dielectric-dependent PBE0 gives amorphous Ta0.8Si0.2O2.4 on Si (remark: a learned potential made the glass; this method failed its lab check) a computed energy gap of the insulator of 6.054 eV.
HSE06 with spin–orbit coupling gives mobile electrons in potassium calcium carbonate fluoride [P-6m2, No. 187] a Seebeck coefficient at 600 K and a carrier concentration of 1e+18 cm⁻³ of -519 μV K⁻¹, a Seebeck coefficient at 600 K and a carrier concentration of 1e+19 cm⁻³ of -323 μV K⁻¹ and a Seebeck coefficient at 600 K and a carrier concentration of 1e+20 cm⁻³ of -143 μV K⁻¹.
r2SCAN with spin–orbit coupling gives valence-band holes in KNaS (potassium sodium sulfide) [Pnma, No. 62] a Seebeck coefficient at 600 K and a carrier concentration of 1e+18 cm⁻³ of 774 μV K⁻¹, a Seebeck coefficient at 600 K and a carrier concentration of 1e+19 cm⁻³ of 576 μV K⁻¹, a Seebeck coefficient at 600 K and a carrier concentration of 1e+20 cm⁻³ of 380 μV K⁻¹ and a Seebeck coefficient at 600 K and a carrier concentration of 1e+21 cm⁻³ of 195 μV K⁻¹.
v2-sregTM predicts that LiRhSi2 (lithium rhodium silicide) [P4/nmm, No. 129] has a DOS near E_F (about ±0.2 eV) of 0.271 states/eV per atom.
r2SCAN predicts that CdIrTeO6 [P-31c] has a density of states effective mass for electrons of 2.4 m_e, a N_C (300 K) of 9.1e+19 per cm³, an energy separation to the next conduction band of the same spin of 0.00 eV, an absolute energy difference between the majority- and minority-spin conduction band edges of 1.04 eV, an effective mass of holes of 2.5 m_e and a m*_DOS,h of 5.7 m_e.
r2SCAN gives YBiSn2O7 [Imma] (remark: has imaginary modes) an electronic dielectric constant of 4.69, a real part of the refractive index of 2.17, a birefringence Δn of 0.017, a below-bandgap Fresnel reflectance of 0.136, a high-frequency polarizability α_∞ of 19.1 Å³ per formula unit and a highest polar LO phonon frequency of 705 cm⁻¹.
r2SCAN+rVV10 predicts that Na2PdBr6 (sodium palladium bromide) [P21/c, No. 14] has a m_e* of 1.90 m_e.
r2SCAN+rVV10 gives the Au-Sn-Bi compound AuSnBi [P-43m, No. 215] (remark: doubtful) a DOS near E_F (about ±0.4 eV) of 0.482 states/eV per atom.